DFT results

| Formula | Space group | Theory | G [GPa] | Young's modulus [GPa] | ν | Mass density [g/cc] | Bulk modulus −V(∂P/∂V) [GPa] | A^U |
|---|---|---|---|---|---|---|---|---|
| AgMnF4 | P21/c | r2SCAN+U | 22.0 | 58.8 | 0.34 | 5.08 | 56.7 | 1.7 |